At the PBEsol level, Zn2Ga2O5 (R3m) (+3% biaxial strain in the (10-10) plane) shows a lowest optical phonon at the zone centre (negative if imaginary) of 60.56 cm⁻¹.
According to r2SCAN, LaMgPdSi2 (I-4m2) has an interband ε2 (3 eV) of 15 and an interband ε2 (5 eV) of 9.6.
At the r2SCAN level, a NaPb3(110) slab (Pm-3m) (top layer 2 Pb, then NaPb and, on the other side, top layer NaPb, then 2 Pb) shows a mean surface energy of 0.40 J/m² and a mean tensile surface stress averaged over directions of 0.4 N/m.
At the r2SCAN level, Hf7As2P2 (Imm2) shows a unscreened plasma energy of free electrons of 2.72 eV, a least unscreened plasma energy over polarisations of 2.05 eV, a lowest plasmon of 19.41 eV, a sunlight absorbed by an opaque piece of 48 %, a daylight through a 10 nm film of 26 % and a width of hyperbolic range of 0.00 eV.
According to r²SCAN+rVV10, Bi5Se8 (F-43m) has a unscreened plasma energy of free electrons of 0.93 eV, a lowest plasmon of 7.86 eV, a sunlight absorbed by an opaque piece of 66 %, a daylight through a 10 nm film of 44 % and a mean interband ε2 from 800 to 2500 nm of 4.7.
According to HSE06, a pair made of strontium at the zirconium position and strontium at the zirconium position in monoclinic zirconia has a metastable transition level above valence band (-3/-4) of 1.57 eV and a metastable transition level below conduction band (-3/-4) of 3.64 eV.
At the SevenNet-l3i5+D3(BJ) (machine-learned potential) level, RbK2I3 (P-3m1) shows a lowest optical phonon at the zone centre (negative if imaginary) of 40.68 cm⁻¹.
According to HSE06, V2PtC (R3m) has a lowest optical phonon at the zone centre (negative if imaginary) of 119.9 cm⁻¹.
At the r²SCAN with HSE06 band edges level, terbium at the erbium position in KErO2 (R-3m) (in the growth environment that most promotes this defect) shows a formation energy with Fermi level at valence band top (charge 0) of -0.02 eV.
According to PET-OMATPES (a learned potential that was trained on r²SCAN), at its own relaxed structure and not DFT's, europium monoxide (Fm-3m) has a formation energy of -3.08 eV/atom. As measured, EuO (Fm-3m) has a formation enthalpy of -592 kJ/mol (298 K).
At the HSE06 level, RbPbVO5 (C2/c) shows a calculated least direct gap of 2.54 eV, a calculated band gap with spin-orbit coupling of 2.49 eV and a calculated least direct gap with spin-orbit coupling of 2.56 eV.
At the HSE06 level, Li on Be's site in Be2SnSiAs4 (I-4) (site 2c at 0 0.5 0.25) shows a transition level above valence band (0/-1) of 0.03 eV and a transition level below conduction band (0/-1) of 1.28 eV.
According to r²SCAN+rVV10, C4H10Cl4MoO2 (Cc) has an energy above hull of 146 meV/atom, a cohesive energy of 3.95 eV/atom and a density of 2.10 g/cm³.
According to r²SCAN+U, CoAlOsO6 (P-31c) has a field gradient Vzz (O) of 3.58 ×10²¹ V/m², a field gradient's asymmetry (O) of 0.42, a quadrupole coupling size (O) of 2.21 MHz and a highest NQR line (O) of 0.643 MHz.
According to r²SCAN+U, BiCoO(PO4) (P2_1/c) has a distance to the next valence band of its spin of 0.00 eV.
According to HSE06, a pair made of a substitutional germanium impurity and a substitutional sulfur impurity in cubic diamond (carbon) (remark: shallow levels aren't counted) has a highest stable charge of 2 e and a lowest stable charge of -1 e.
At the HSE06 level, TlSnSbBr6 (P312) (-1.2% biaxial strain in the (0001) plane) shows a calculated band gap of 2.74 eV.
At the r2SCAN level, Sr2RuIrO6 (R-3) shows an elastic constant (C11) of 294 GPa, an elastic constant (C12) of 171 GPa, an elastic constant (C13) of 137 GPa, an elastic constant (C33) of 248 GPa, an elastic constant (C44) of 73.6 GPa and an elastic constant (C14) of -4.5 GPa.
According to r²SCAN + SOC, hole transport in LaInSe2 (Amm2) (remark: The undoped crystal's own electrons and holes change the coefficient by 10 μV/K or more up to 10¹⁸ per cm³ at 300 K, up to 10¹⁹ at 600 K and up to 10²⁰ at 900 K, and the second set's often at heavier doping and lower temperature too. Those values hang on the gap, and on giving electrons and holes the same relaxation time. r2SCAN usually makes a gap too narrow. HSE06 gives these bands a gap of 0.32 eV) has a Seebeck coefficient at 600 K (doping 1e+18 per cm³) of 74 μV/K, a Seebeck coefficient at 600 K (doping 1e+19 per cm³) of 175 μV/K and a Seebeck coefficient at 600 K (doping 1e+20 per cm³) of 133 μV/K.
At the r²SCAN+rVV10 level, AuGeTe4 (C2/m) shows a band centre from the Fermi level (filled shells, Te 5s) of -11.55 eV, an electrons per atom (filled shells, Te 5p) of 4.1 and a band centre from the Fermi level (filled shells, Te 5p) of -3.33 eV.
At the HSE06 level, SnP2O7 (P-1) shows a calculated least direct gap of 6.41 eV, a calculated band gap with spin-orbit coupling of 6.27 eV and a calculated least direct gap with spin-orbit coupling of 6.41 eV.
According to r2SCAN, Sr2MgHfS5 (Cmc2_1) has a mean Bader charge (Sr) of 1.55 e, a mean Bader charge (Mg) of 1.68 e, a mean Bader charge (Hf) of 2.28 e and a mean Bader charge (S) of -1.41 e.
According to r²SCAN with HSE06 band edges, Si vacancy in Cu2MgSiSe4 (Pmn21) (remark: further charges may be stable) has a relaxation energy (hole capture at charge -2) of 0.11 eV and an emission width at 300 K (hole capture at charge -2) of 0.18 eV.
According to PBEsol, CoPt6Sn (P4/mmm) has an elastic constant C13 of 202.1 GPa, an elastic constant C33 of 313.8 GPa, an elastic constant C44 of 83.90 GPa, a largest spin moment on one atom of 2.168 μB, an orbital moment of the most magnetic element of 0.049 μB and a Poisson's ratio (Hill average) of 0.359.
At the r2SCAN level, Sr4PtO6 (R-3c) shows a mean linear thermal expansion (100 K) of 6.7 ppm/K, a mean linear thermal expansion (200 K) of 10.4 ppm/K, a mean linear thermal expansion (300 K) of 11.9 ppm/K, a mean linear thermal expansion (400 K) of 12.6 ppm/K, a mean linear thermal expansion (500 K) of 12.9 ppm/K and a mean linear thermal expansion (700 K) of 13.2 ppm/K.
According to HSE06 + SOC, the interface of Al0.5625Ga0.4375P0.1875Sb0.8125 with InAs0.5625P0.0625Sb0.375, strained to Al0.5625Ga0.4375Sb (001) (remark: a layer has next to no gap) has an electron barrier from the first layer into the second of -0.973 eV, a hole barrier from the first layer into the second of -0.0715 eV and a calculated first layer's gap of 1.08 eV.
At the r2SCAN level, NaBaBi (P-62m) (remark: signs depend on the cell's orientation) shows a second-harmonic coefficient (d11) of 47.5 pm/V.
According to HSE06, PbCoPuO6 (P-31c) has a calculated least direct gap of 2.31 eV.
At the r²SCAN + SOC level, BaScS2F (P4/mmm) shows a undoped conductivity over relaxation time (900 K) of 0.00023 ×10¹⁸ per Ω m s.
At the PET-OMAD-S (machine-learned potential) level, In4GaScP6 (Pmm2) shows a formation energy of -0.34 eV/atom.
According to r²SCAN+rVV10, Sr3B2Se6 (C2/c) has a rms displacement at 298 K (Sr, a) of 0.109 Å, a rms displacement at 298 K (Sr, b) of 0.118 Å, a rms displacement at 298 K (Sr, c) of 0.116 Å, a rms displacement at 298 K (B, a) of 0.110 Å, a rms displacement at 298 K (B, b) of 0.104 Å and a rms displacement at 298 K (B, c) of 0.108 Å.
According to r²SCAN+rVV10, P63/mcm Nb5N6(0001) on C2/m Nb2Se(100) has a work of separation of 1.76 J/m², a shortest distance across of 2.56 Å and a contact potential of -0.529 eV.